RuSi4P4 (P1), (101) surface, ending in half a plane of P over Si, from the bulk band edges / r2SCAN / surface electron affinity χ: 3.45 eV
Ge4S3Se(001) slab (Pm), terminated by S over Ge, Ge and Se, from the bulk band edges / r2SCAN+rVV10 / surface electron affinity χ: 4.36 eV
Cr5KS8(010) slab (C2/m), terminated by Cr5KS8 over Cr5KS8, from the bulk band edges / r2SCAN / surface electron affinity χ: 4.30 eV
BaGa2Se4 (Cccm), (010) surface, ending in half a plane of Ba over Se, from the bulk band edges / r2SCAN+rVV10 / surface electron affinity χ: 1.99 eV
P2Rb3S8Sm(10-2) slab (P21), terminated by S over 2 S, from the bulk band edges / HSE06 (remark: 4f levels left out) / surface electron affinity χ: 2.44 eV
Sr2TeBr2 (R-3m), sheet, 2 layers / HSE06+D3 / surface electron affinity χ: 2.68 eV
MoO6Si2(100) slab (C2/c), terminated by O over Mo, from the bulk band edges / HSE06 / surface electron affinity χ: 4.11 eV
Ga5PAs4 (Imm2), (100) surface, 6.0 Å film / PBEsol / surface electron affinity χ: 4.90 eV
CdMgSe2(001) slab (P-4m2), terminated by a half layer of Cd over Se, from the bulk band edges / r2SCAN+rVV10 / surface electron affinity χ: 4.06 eV
silicon phosphide, isolated sheet, bilayer, 180° twist, P on top of Si / r2SCAN+D3(BJ) / electron affinity χ: 4.57 eV
Cu2GeS2Se2Zn(111) slab (Fmm2), terminated by a half layer of Zn over S, from the bulk band edges / HSE06 / surface electron affinity χ: 4.75 eV
BiS6Sb3(10-1) slab (P21/m), terminated by S over Sb and S, from the bulk band edges / HSE06 / surface electron affinity χ: 4.47 eV
CoAsTe (P213), (001) surface, 5.9 Å film / r2SCAN / surface electron affinity χ: 4.58 eV
Au2BaSe2(001) slab (I41/amd), terminated by a half layer of Au over Se, from the bulk band edges / HSE06 / surface electron affinity χ: 2.80 eV
Au2BaS4Sn(001) slab (C2221), terminated by a half layer of Ba over S, from the bulk band edges / HSE06 / surface electron affinity χ: 2.67 eV
potassium persulfate(100) slab (P-1), terminated by K over O, from the bulk band edges / r2SCAN / surface electron affinity χ: 2.33 eV
Mg2N2Zn(110) slab (I4/mmm), d_slab = 11.1 Å / r2SCAN+D3(BJ)-ATM / surface electron affinity χ: 3.25 eV
F2NbS2(001) slab (P-1), terminated by S over SF2, from the bulk band edges / HSE06 / surface electron affinity χ: 3.46 eV
cubic double perovskite CrNbO6Sr2(100) slab, terminated by CrNbO4 over Sr2O2, from the bulk band edges / HSE06 / surface electron affinity χ: 2.63 eV
Ca4GeN4 (P-1), (010) surface, ending in Ca over Ca and N, from the bulk band edges / HSE06 (remark: The ionisation energy lies outside the usual range, so it may be wrong) / surface electron affinity χ: -0.63 eV
KCNS, (010) film, about 13 Å thick / optB88-vdW / electron affinity χ: 2.03 eV
Ag3PSe4 (Pmn21), (100) surface, 11.8 Å film / r2SCAN / surface electron affinity χ: 4.15 eV
AlBa2S4(010) slab (P-1), terminated by Ba over Ba and 3 S, from the bulk band edges / r2SCAN+rVV10 / surface electron affinity χ: 2.42 eV
Cs2Li3Br5 (C2/m), (010) surface, 8.7 Å film / PBEsol+D3(BJ) / surface electron affinity χ: 1.82 eV
tin selenohypodiphosphate(011) slab (P21/c), terminated by Se over Sn, from the bulk band edges / r2SCAN+rVV10 / surface electron affinity χ: 4.16 eV
Ba2N3Ta(001) slab (C2/c), terminated by N over Ba, from the bulk band edges / HSE06 / surface electron affinity χ: 1.38 eV
tellurium dioxide(100) slab (C2/c), terminated by O over Te, from the bulk band edges / r2SCAN+rVV10 / surface electron affinity χ: 4.06 eV
BiSiTe3 (R-3), isolated sheet, number of layers: 3 / r2SCAN+D3(BJ) / surface electron affinity χ: 3.89 eV
Ca3IrO6Sr(010) slab (C2), terminated by 2 Sr over 2 O, from the bulk band edges / HSE06 / surface electron affinity χ: 1.44 eV
rhombohedral boron carbide(10-11) slab, terminated by a half layer of B over C, from the bulk band edges / HSE06 / surface electron affinity χ: 4.65 eV
Cd3MgO4(110) slab (P-43m), terminated by MgCdO2 over O, from the bulk band edges / HSE06 / surface electron affinity χ: 4.73 eV
perovskite O3ScV(001) slab, terminated by O over 2 O and Sc, from the bulk band edges / HSE06 / surface electron affinity χ: 2.48 eV